compound  symmetry  theory  elastic modulus c11 [GPa]  elastic modulus c12 [GPa]  elastic modulus c13 [GPa]  elastic modulus c33 [GPa]  elastic modulus c44 [GPa]  elastic modulus c14 [GPa]
SrAg2TeSe  P3m1  r2SCAN+rVV10  77.5  39.1  36.4  75.7  5.0  0.4